Calculated properties

## InFeMg$_3$N$_4$ in P2$_1$/c
r2SCAN meta-GGA results
net moment: 0.00 μB/formula unit

## WSi$_2$N$_4$ in P6$_3$/mmc
r2SCAN meta-GGA results
total magnetic moment: 0.00 μB per formula unit

## Sr$_3$H$_3$I$_2$Br in Cmme
r2SCAN+rVV10 results
magnetic moment per formula unit: 0.00 μB

## MoTi$_5$ in P-1
r2SCAN meta-GGA results
net magnetic moment: 0.00 μB/formula unit

## MgCu$_2$SiSeS$_3$ in Cm
r2SCAN meta-GGA results
net magnetic moment: 0.00 μB per formula unit

## CrLiF$_4$ in P2$_1$/c
r2SCAN+U results
magnetic moment: 0.00 μB per formula unit

## Nb$_8$Ti$_7$HfC$_{16}$ in P-1
r2SCAN meta-GGA results
total spin moment per formula unit: 0.00 μB

## Ni$_2$PdPtMn$_2$ in P4/mmm
PBEsol+SOC results
remark: another spin order may be lower
total magnetization: 9.03 μB per formula unit

## Ga2As2H2ICl in R3m
HSE06+D3 results
magnetic moment: 0.00 μB per formula unit

## CuTaO3 in R-3c
r2SCAN+rVV10 results
total spin moment: 0.00 μB per formula unit

## Mn$_3$BaO$_6$ in C2/m
r2SCAN meta-GGA results
remark: the magnetic order is undecided
net magnetic moment: 3.88 μB/formula unit

## RuBa$_2$TlO$_6$ in C2/m
r2SCAN meta-GGA results
net moment: 0.00 μB/formula unit